Bi5V2O12 (C2) by r²SCAN+U => average volume per atom 14.2 A^3/atom